First-principles data

Compound, Symmetry, System, Functional, Remark, Result
Ru4Ga3Sn, P4/mmm, -, DFT-r2SCAN, -, CIE L* 70; colour parameter a* -8; b* coordinate in CIELAB colour space -5; chroma (C*ab) 10
Al2SrGe2O8, P-3, "Ga-on-Ge substitution, Ga doping level: 12.5%", GW (G0W0@r2SCAN), -, theoretical E_LUMO − E_HOMO 3.456 eV
GeV2O6, P-1, -, r2SCAN+U, -, phonon free energy Fph(50 K) 78 meV atom⁻¹; phonon free energy Fph(100 K) 77 meV atom⁻¹; phonon free energy Fph(200 K) 72 meV atom⁻¹; phonon free energy Fph(298 K) 60 meV atom⁻¹; phonon free energy Fph(600 K) -11 meV atom⁻¹; phonon free energy Fph(1000 K) -158 meV atom⁻¹
MgYSn2, P4/mmm, "neutral Mg-on-Sn antisite, 32-atom cell, from the pure elements", MS-B86bl, doubtful: it includes the strain energy of another functional's geometry, E_f 0.4 eV
GaAl3N4, Cm, "N migration by the vacancy mechanism, charge: -3, path: the easiest", r2SCAN on a learned potential's paths, -, migration barrier 2.98 eV
Zn5Te4Se, P3m1, -, r2SCAN and r2SCAN+rVV10, -, "ωLO,max 232 cm-1"
AgCu3Y4, Pmmm, -, DFT-r2SCAN, -, volume per atom 22 A^3/atom
SrBa2BN3, P4/mmm, -, r2SCAN + spin-orbit coupling, "The undoped crystal's own electrons and holes change the coefficient by 10 μV/K or more up to 10¹⁸ per cm³ at 900 K, and the second set's often at heavier doping and lower temperature too. Those values hang on the gap, and on giving electrons and holes the same relaxation time. r2SCAN usually makes a gap too narrow", "σa/τ (undoped, 600 K) 0.00013 ×10¹⁸ per Ω m s; σa/τ (undoped, 900 K) 0.010 ×10¹⁸ per Ω m s; σc/τ (undoped, 600 K) 0.00016 ×10¹⁸ per Ω m s; σc/τ (undoped, 900 K) 0.012 ×10¹⁸ per Ω m s"
CdMg3O4, Pmmm, holes, HSE06 + spin-orbit coupling, -, S at carrier concentration 1e+18 cm⁻³ and T = 900 K 722 uV/K; S at carrier concentration 1e+19 cm⁻³ and T = 900 K 523 uV/K; S at carrier concentration 1e+20 cm⁻³ and T = 900 K 326 uV/K; S at carrier concentration 1e+21 cm⁻³ and T = 900 K 145 uV/K
Zr2ON2, Pnma, -, DFT-HSE06, -, theoretical minimum vertical gap between the valence and conduction bands 0.73 eV; theoretical fundamental gap including spin–orbit effects 0.73 eV; theoretical lowest direct energy gap with spin–orbit effects 0.73 eV
"non-crystalline Si0.45C0.55:H (20 at.% H, ρ = 2.317 g/cm³)", -, -, r2SCAN+rVV10, a learned potential made the glass; this method failed its lab check; its conductivities tend to be low, κAF at 100 K 0.407 W/m·K; κAF at 150 K 0.632 W/m·K; κAF at 200 K 0.794 W/m·K; κAF at 250 K 0.907 W/m·K; κAF at 400 K 1.09 W/m·K; κAF at 500 K 1.14 W/m·K
Au2LuLaO6, R32, -, DFT-r2SCAN, -, volume per atom 13 A^3/atom
Rb3Pu3SnTe8, R-3m, -, r2SCAN+rVV10, -, DOS at the Fermi level (SOC included) 0.88 per eV per atom
MoBa2O5(0 1 0) surface, Pna2_1, against: GaAs, "HSE06, as a correction to r2SCAN+U", about 1.0 eV more on a face of like energy, surface HSE06 ionization potential 4.75 eV; surface EA (HSE06) 0.61 eV
"tetragonal CdSnAs2 (101) covered by chalcopyrite-type ZnSnSb2 (101), coincidence cell 2", -, -, DFT-HSE06, not checked against measurements, VBO (ZnSnSb2 relative to CdSnAs2) 0.59 eV; CBO (ZnSnSb2 relative to CdSnAs2) 0.76 eV
SnInNi2O6, R3, -, r2SCAN+U, -, Js 0.32 T; DOS spin polarization at EF 100 %
Cs5H4F, C2/m, -, HISS, doubtful, electron band mass 0.57 m_e
La3YAu4Ge4, C2/m, -, BEEF-vdW, -, formation energy per atom -0.8 eV/atom
ZrBaSe3, Pnma, -, r2SCANh, -, formation energy per atom -2.0 eV/atom
Zr4RuAlC2, P-6m2, -, DFT-PBEsol, -, volume per atom 16 A^3/atom
FeCoAs, P4/nmm, -, r2SCAN-L, -, density of states N(E) averaged over approximately EF ± 0.2 eV 0.628 states/eV per atom; spin polarisation of the electronic states near the Fermi level -54.37 %; maximum site-projected spin moment 2.287 μ_B
AlMoTi2, Fm-3m, -, DFT-r2SCAN, -, volume per atom 16 A^3/atom
YInTe2, C2/m, -, r2SCAN+rVV10 shifted to the HSE06 gap, -, theoretical absorption onset energy minus bandgap 0.68 eV; optical absorption edge at 10 μm⁻¹ (direct transitions only) 2.13 eV; 589 nm absorption coefficient due to k-conserving transitions 9.4 per μm; ideal solar cell efficiency for a 0.5 μm thick absorber with direct absorption only 20.1 %
CsC8, P6/mmm, -, DFT-r2SCAN, -, mass density 2.96 g/cm^3; decomposition energy ΔEd (compound minus competing phases) -20 meV atom⁻¹; crystal binding energy relative to isolated atoms 6.92 eV/atom; electronic DOS g(EF) 0.21 per eV per atom
MoTeO6, P2_1/c, -, r2SCAN+U, -, mass density 5.43 g/cm^3; decomposition energy ΔEd (compound minus competing phases) 27 meV atom⁻¹
Ir2RhY3, Cmmm, -, DFT-r2SCAN, -, compressional wave velocity 4.03 km s⁻¹
P-4m2 AlInAs2(112) [zincblende (110)] on F-43m InSb(110), -, -, r2SCAN+rVV10 with HSE06 band edges, -, VBO (AlInAs2 relative to InSb) -0.40 eV; CBO (AlInAs2 relative to InSb) 0.91 eV
WMo (75% Mo), Im-3m, random alloy, DFT-r2SCAN, -, volume per atom 16 A^3/atom
amorphous ZrO2 with a Rh overlayer, -, -, DFT-r2SCAN, a learned potential made the glass, vacuum work function of the electrode cleaved from the insulator 4.78 eV; W_sep (unrelaxed) 1.79 J/m2
"non-crystalline Hf-Mg-O-N (cation ratio Hf:Mg = 93:7, N/(N+O) = 0.23)", -, -, r2SCAN with HSE06's shift, a learned potential made the glass, theoretical Eg (Tauc) 3.786 eV; refractive index at a wavelength of 633 nm 2.248
RhPtCuIn, F-43m, -, DFT-r2SCAN, -, CIE L* 78; colour parameter a* 0.00; b* coordinate in CIELAB colour space 2; chroma (C*ab) 2
HfTi3Mn2, P4/mmm, -, DFT-HSE06, doubtful: it includes the strain energy of another functional's geometry, formation energy per atom 0.4 eV/atom